| Formula | Space group | Theory | Remark | Result |
|---|---|---|---|---|
| orthorhombic SiS2 | Ibam | rev-vdW-DF2 | doubtful: it relaxed to a cell whose proportions differ from the given one's by over 8% | cell volume 288.7 Å³; number of formula units Z 4 |
| lithium magnesium arsenide (LiMgAs) | P4/nmm | PET-OMat-S (machine-learned potential) | - | unit cell volume 105.7 Å³; number of atoms in the cell 6 |
| ordered FeS0.5Se0.5 | P4mm | rev-vdW-DF2 | - | unit-cell volume 68.08 Å³; number of atoms in the cell 4; volume per atom 17.02 Å³ |
| SrHfGe2O6 | F-43m | MACE-MPA-0 (machine-learned potential) | - | unit cell volume (Z = 4) 495.1 Å³ |
| molybdenum gallium carbide (Mo5Ga2C3) | R-3m | PET-OMat-S (machine-learned potential) | - | volume of the unit cell (hexagonal axes, Z = 3) 385.5 Å³ |
| TaNbCN | P-6 | DFT-PBE | - | volume of the unit cell (12 atoms) 143.0 Å³ |
| intermetallic PdZn | Pmmn | SevenNet-l3i5 (machine-learned potential) | - | unit cell volume 60.05 Å³; number of formula units Z 2 |
| tin germanide (Sn3Ge5) | R3m | MACE-MPA-0 (machine-learned potential) | - | unit cell volume (hexagonal axes) 665.2 Å³; number of formula units Z 3 |